compound & space group & case & method & remark & result \\
\hline
AgMo6Se4S4 & P1 & - & r²SCAN & - & ρλ product along the least favorable axis 65.7 ×10⁻¹⁶ Ω m² \\
VSbSe4 & C2/m & - & HSE06 & - & computed 1L band gap 0.81 eV \\
TaIrB (tantalum iridium boride) & Pmma & - & r²SCAN & - & DOS at the Fermi level 0.33 per eV per atom \\
SrAgAu2Ge (strontium silver gold germanide) & Imm2 & - & r²SCAN & - & interband contribution to ε2 at 3 eV 7.6; interband contribution to ε2 at 5 eV 4.2 \\
Ba2SmInSe5 (barium samarium indium selenide) & Cmc2_1 & - & r²SCAN+rVV10 and r²SCAN & signs depend on the cell's orientation & piezoelectric constant d15 1.3 pC/N; piezoelectric constant d24 7.2 pC/N; piezoelectric constant d31 -0.8 pC/N; piezoelectric constant d32 6.8 pC/N; piezoelectric constant d33 -2.9 pC/N \\
MoSTe & Pnma & Bi substituting for Te, 1 in 8 & vdW-DF-C09 & - & computed largest energy gap near the Fermi level 0.466 eV; computed occupied-unoccupied gap 0.000 eV \\
Mo-Pd-Au compound MoPd2Au & P4/mmm & - & r²SCAN & - & molybdenum electric field gradient (EFG) asymmetry parameter 0.00; palladium electric field gradient (EFG) asymmetry parameter 0.00 \\
Hf-Mn-In compound Hf5Mn4In & P4/mmm & - & r²SCAN & metallic, and in good metals electrons carry most of the heat & Pugh's ratio B/G 2.01; vl 4.14 km s⁻¹; transverse speed of sound 2.27 km s⁻¹; average acoustic velocity 2.53 km s⁻¹; characteristic Debye temperature Θ 288 K; κ_min 0.71 W/m·K \\